Simulation summary

Q: What does HSE06 give for the Li-Sc-Pt-Sn compound LiScPtSn (space group F-43m, no. 216)?
A: The computed VBM–CBM gap is 1.11 eV.

Q: What does HSE06 give for TaP4S4Cl5 (space group P-1)?
A: The computed VBM–CBM gap is 2.54 eV.

Task: estimate the r2SCAN result for CuLi2InF6 (copper lithium indium fluoride) (space group R3, no. 146) (remark: doubtful: the gap is so narrow that the bands may be crossed or inverted).
Answer: computed VBM–CBM gap 0.11 eV

Task: estimate the r2SCAN result for PuPd2GeSi (space group I4mm, no. 107).
Answer: computed VBM–CBM gap 0.00 eV

Task: estimate the r2SCAN result for BaZnB2O5 (space group C2, no. 5).
Answer: computed VBM–CBM gap 4.17 eV

Task: estimate the HSE06 result for the Ba-Sr-Bi compound Ba2Sr3Bi3 (space group P63/mcm, no. 193).
Answer: computed VBM–CBM gap 0.00 eV

Q: What does HSE06 give for CaPbO3 (space group Pnma)?
A: The computed VBM–CBM gap is 1.76 eV.

Q: What does HSE06 give for the K-Pb-Bi compound K2PbBi2 (space group Ibam, no. 72) (remark: doubtful)?
A: The computed VBM–CBM gap is 0.27 eV.

Task: estimate the HSE06 result for BaSrNi2O6 (barium strontium nickel oxide) (space group P-6m2, no. 187).
Answer: computed VBM–CBM gap 3.10 eV

Task: estimate the r2SCAN result for the U-Au-Al compound UAu2Al2 (space group Cmme, no. 67) (remark: not the ground state).
Answer: computed VBM–CBM gap 0.00 eV

Task: estimate the HSE12s result for Y3Hg2Ga (space group P4/mmm) (on the lattice of Y3Au2Ga).
Answer: computed VBM–CBM gap 0.00 eV

Task: estimate the HSE06 result for MgHg2Cd8TcS12 (space group P1, no. 1).
Answer: computed VBM–CBM gap 1.31 eV

Q: What does HSE06 give for AcOF (actinium oxyfluoride) (space group R-3m, no. 166)?
A: The computed VBM–CBM gap is 5.35 eV.

Task: estimate the HSE06 result for BaNiO2 (space group Cmcm) (+1.2% shear strain between [001] and [010]).
Answer: computed VBM–CBM gap 2.77 eV

Task: estimate the HSE06 result for the (110) surface of MgSO4 (space group I41/amd) (9.3 Å film).
Answer: computed VBM–CBM gap 7.12 eV

Task: estimate the HSE06 result for Sr2CaMgCu4Sb4 (space group C2/m, no. 12) (under biaxial strain of +1% in the (001) plane).
Answer: computed VBM–CBM gap 0.00 eV

Task: estimate the SCAN result for Rb2LiRhBr6 (rubidium lithium rhodium bromide) (space group P-3m1, no. 164) (ε_[11-20] = +1%, uniaxial).
Answer: computed VBM–CBM gap 1.92 eV

Task: estimate the HSE06 result for SnVF4 (tin vanadium fluoride) (space group Cmmm, no. 65).
Answer: computed VBM–CBM gap 2.04 eV

Task: estimate the HSE06 result for PrNdH2I4 (space group P-6m2, no. 187) (remark: 4f levels left out).
Answer: computed VBM–CBM gap 3.64 eV

Task: estimate the HSE06 result for SnN2 (tin nitride) (space group Pa-3, no. 205).
Answer: computed VBM–CBM gap 2.40 eV

Task: estimate the HSE06 result for BaCa2ZnF8 (barium calcium zinc fluoride) (space group P-1, no. 2).
Answer: computed VBM–CBM gap 7.45 eV

Task: estimate the r²SCAN+rVV10 result for Sr2ZnAsP (space group Cmc21, no. 36).
Answer: computed VBM–CBM gap 0.91 eV

Q: What does r2SCAN give for the (010) ordered W0.5Mo0.5 surface (space group Cmme, no. 67) (4.5 Å thin film)?
A: The computed VBM–CBM gap is 0.00 eV.

Q: What does HSE06 give for CuAlTeS (space group Cc)?
A: The computed VBM–CBM gap is 2.49 eV.